First-principles data

formula  space group  system  measured  functional  remark  result
Mn<sub>5</sub>Ge  Cmmm, No. 65  double counting: fixed, bands: r2scan, kelvin: 600  -  r2SCAN+DMFT at 600 K with a fixed double counting  -  magnetic-ion share of the DMFT DOS at the gap edge where that share is smaller (0 if gapless or if a wide band sets the gap) 0.00 %
Sc<sub>3</sub>HfRh<sub>4</sub>  R-3m, No. 166  -  -  DFT-r2SCAN  -  bare conduction-electron plasma energy E<sub>p</sub> 5.17 eV; lowest principal unscreened plasma frequency 5.10 eV; ħω of the lowest plasmon 11.47 eV; plasmonic quality factor −ε<sub>1</sub>/ε<sub>2</sub> at 633 nm 0.34; solar absorptance of an opaque sample 45 %; visible light transmittance of a 10 nm film 45 %
CdI2-type CoBr<sub>2</sub>  -  -  a = 3.728 Å (CdI2 type)  r2SCAN+D3  D3 may have made this false  cell length a 3.723 Å; unit cell dimension c 6.087 Å
tetragonal AlInAs<sub>2</sub> (100) [zincblende (110)]/tetragonal AlGaAs<sub>2</sub> (112) [zincblende (110)], coincidence cell 4  -  -  -  r2SCAN+rVV10  not checked against measurements  E<sub>v</sub>(AlInAs<sub>2</sub>) - E<sub>v</sub>(AlGaAs<sub>2</sub>) 0.13 eV; E<sub>c</sub>(AlInAs<sub>2</sub>) - E<sub>c</sub>(AlGaAs<sub>2</sub>) -0.11 eV